## GeBiO2I (I4mm)
HSE06 results
unit cell volume (Z = 2): 208.6 Å³
volume per atom: 20.86 Å³

## Zn2TeS (Pna2_1)
r2SCAN+rVV10 results
unit cell volume: 374.2 Å³
number of formula units Z: 4